Task: estimate the DFT-LDA result for a neutral iron-on-phosphorus antisite (Fe_P) in Fe2Li2PAs (#35) (in-plane strain: +1% biaxial, plane: (110), cell size: 24 atoms, μ_i = μ_i(pure element)) (remark: doubtful: it includes the strain energy of another functional's geometry).
Answer: formation enthalpy 4.55 eV

Task: estimate the DFT (PBEsol) result for a neutral niobium vacancy (V_Nb) in Nb2Hf3CN4 (#166) (40-atom cell, μ_i = μ_i(pure element)).
Answer: formation enthalpy 2.64 eV

Q: What does PBE+D3 give for a neutral nitrogen vacancy (V_N) (site 3 of 6) in Ga2InN3 (#156) (36-atom cell, μ_i = μ_i(pure element)) (remark: doubtful: it includes the strain energy of another functional's geometry)?
A: The formation enthalpy is 1.24 eV.

Task: estimate the WC result for a neutral tellurium vacancy (V_Te) in TeO2 (#96) (24-site supercell, μ_Te at the Te-rich limit) (remark: doubtful: it includes the strain energy of another functional's geometry).
Answer: formation enthalpy 5.58 eV

Q: What does DFT (PBE) give for a neutral As vacancy in Ca3VCAs2 (P-6m2) (28-atom cell, from the pure elements)?
A: The formation enthalpy is 0.63 eV.

Task: estimate the r2SCAN meta-GGA result for a neutral cobalt vacancy (V_Co) in Co2Ta4N (#227) (28-atom cell, μ_i = μ_i(pure element)) (remark: doubtful: it includes the strain energy of another functional's geometry).
Answer: formation enthalpy 2.03 eV

Task: estimate the AM05 result for a neutral O vacancy (next to 1 O, 2 Si and 1 Sn) in SnSi3O8 (Cmmm) (24-atom cell, from the pure elements) (remark: doubtful: it includes the strain energy of another functional's geometry).
Answer: formation enthalpy 3.50 eV

Task: estimate the DFT (PBE) result for a neutral Li interstitial in GeSiN2O (P21) (30-atom cell, from the pure elements) (remark: doubtful: it includes the strain energy of another functional's geometry).
Answer: formation enthalpy 0.47 eV

Q: What does DFT (PBE) give for a neutral tantalum vacancy (V_Ta) in MoTaN2 (#164) (36-atom cell, μ_i = μ_i(pure element))?
A: The formation enthalpy is 1.28 eV.

Q: What does DFT-LDA give for neutral interstitial zinc (Zn_i) in Zn3S2Se (#156) (36-atom cell, μ_i = μ_i(pure element))?
A: The formation enthalpy is 3.04 eV.

Task: estimate the r2SCAN meta-GGA result for a neutral oxygen vacancy (V_O) (site 2 of 4) in K6Si2O7 (#14) (30-atom cell, μ_i = μ_i(pure element)).
Answer: formation enthalpy 6.12 eV

Task: estimate the r2SCAN meta-GGA result for a neutral gallium-on-aluminum antisite (Ga_Al) in ordered Ga0.5Al0.5N (#160) (28-atom cell, μ_i = μ_i(pure element)).
Answer: formation enthalpy 1.91 eV

Task: estimate the SevenNet-0 (machine-learned potential) result for a neutral selenium vacancy (V_Se) in ordered ZnS0.5Se0.5 (#160) (28-atom cell, μ_i = μ_i(pure element)).
Answer: formation enthalpy 3.47 eV

Q: What does DFT (PBEsol) give for a neutral arsenic vacancy (V_As) (next to 2 Ga and 2 In) in GaIn2As3 (#119) (30-atom cell, μ_i = μ_i(pure element)) (remark: doubtful: it includes the strain energy of another functional's geometry)?
A: The formation enthalpy is 2.31 eV.

Q: What does DFT-LDA give for a neutral antimony vacancy (V_Sb) in InAlSbBi (#160) (28-atom cell, μ_i = μ_i(pure element)) (remark: doubtful: it includes the strain energy of another functional's geometry)?
A: The formation enthalpy is 2.89 eV.

Task: estimate the PET-OMat-S (machine-learned potential) result for a neutral H interstitial in Cs2SnCl6 (Fm-3m) (36-atom cell, from the pure elements).
Answer: formation enthalpy 0.75 eV